Calculated properties

[r2SCAN+rVV10] Sn3IrS8 (space group C2/m): total DOS at the Fermi energy calculated with SOC = 0.43 per eV per atom
[r2SCAN] YPtIn5 (space group P4/mmm): reflectance trough wavelength = 440 nm, dip reflectance = 58 %